First-principles data

Sr3TeO6 in No. 14 by r²SCAN + spin-orbit coupling -> SOC-corrected r2SCAN band gap 4.08 eV
C2H8N2O3 in No. 33 by r²SCAN + spin-orbit coupling -> SOC-corrected r2SCAN band gap 4.14 eV